Calculations on Co2Ge2La in P4/nmm, tetragonal with r²SCAN yield an energy above hull (E_hull) of 78 meV per atom, a cohesive energy of 4.69 eV per atom, a density of states at the Fermi level of 0.73 per eV per atom, a bare Sommerfeld coefficient of 8.55 mJ/(mol K²) and a theoretical density of 7.80 g/cm3.
Calculations on ZnRhF6 in R-3 with r²SCAN yield a constant-volume heat capacity at 50 K of 31.2 J/(mol K), a constant-volume heat capacity at 100 K of 81.6 J/(mol K), a constant-volume heat capacity at 200 K of 140.8 J/(mol K), a constant-volume heat capacity at 298 K of 166.4 J/(mol K), a constant-volume heat capacity at 600 K of 189.6 J/(mol K) and a constant-volume heat capacity at 1000 K of 196.0 J/(mol K).
Calculations on Mn8Ru3Ta in P3m1, trigonal with r²SCAN yield an energy above hull (E_hull) of 196 meV per atom, a cohesive energy of 4.38 eV per atom, a density of states at the Fermi level of 0.69 per eV per atom, a bare Sommerfeld coefficient of 19.4 mJ/(mol K²), a theoretical density of 9.71 g/cm3 and a formation energy per atom including spin-orbit coupling of 0.012 eV per atom.
With r²SCAN, we obtain for AlMn2Pt5 in Pbam, orthorhombic an energy above hull (E_hull) of 0.0 meV per atom, a cohesive energy of 5.57 eV per atom, a density of states at the Fermi level of 0.32 per eV per atom, a bare Sommerfeld coefficient of 5.92 mJ/(mol K²), a theoretical density of 15.62 g/cm3 and a formation energy per atom including spin-orbit coupling of -0.735 eV per atom.